First-principles data

[DFT (r2SCAN)] monoclinic KSe4TeTl (Cm, no. 8): unit cell volume (14 atoms) = 427.3 Å³, volume per atom = 30.52 Å³
[DFT (r2SCAN)] Mo2RhPt (Pmmm): unit cell volume (Z = 1) = 59.47 Å³